[DFT (LDA)] NaK2SbO4 (space group I-4): conventional cell volume (Z = 2) = 267.8 Å³, volume per atom = 16.74 Å³
[MACE-MPA-0 (machine-learned potential)] SnGa2MgO6 (space group R3): conventional cell volume (hexagonal axes, Z = 3) = 323.9 Å³, volume per atom = 10.80 Å³
[SOGGA] CoMgO2 (space group P4/mmm) (remark: not the ground state): conventional cell volume = 35.86 Å³, number of atoms in the cell = 4
[r2SCAN+rVV10] SiSe2 (space group P2_1/c): conventional cell volume (Z = 4) = 319.0 Å³
[BLYP] NaS (space group R3m): conventional cell volume (hexagonal axes, 12 atoms) = 294.9 Å³
[DFT-PBEsol] GaIn2ScO6 (space group R3): conventional cell volume (hexagonal axes) = 348.4 Å³, number of atoms in the cell = 30, volume per atom = 11.61 Å³
[PET-OMAD-S (machine-learned potential)] Al12WTa3 (space group Immm): conventional cell volume (Z = 2) = 491.3 Å³
[MACE-MPA-0 (machine-learned potential)] VWTiHf2N5 (space group Imm2): conventional cell volume = 211.0 Å³, number of atoms in the cell = 20
[SevenNet-0 (machine-learned potential)] La2MoFeGe2 (space group P-4m2) (remark: doubtful: it relaxed to a cell whose proportions differ from the given one's by over 8%): conventional cell volume = 133.8 Å³, number of formula units Z = 1
[SevenNet-0 (machine-learned potential)] ZnCaSi2O6 clinopyroxene: conventional cell volume = 462.5 Å³, number of atoms in the cell = 40
[r2SCAN+rVV10] MgCs2GeSe4 (space group I-42m): conventional cell volume = 501.3 Å³, number of atoms in the cell = 16
[DFT (r2SCAN)] Ga2Rh2Ge (space group P-3m1): conventional cell volume = 77.44 Å³, number of formula units Z = 1